First-principles data

* V2Co3Pd (C2): SOGGA11 volume of the conventional unit cell (Z = 2) 152.1 Å³, volume per atom 12.68 Å³
* InGa2AlAsP3 (No. 8): PBEsol conventional cell volume 352.6 Å³, number of formula units Z 2, volume per atom 22.04 Å³